[r2SCAN] N12O4SiTi12 (I-43m): volume of the unit cell = 580.6 Å³, number of atoms in the cell = 58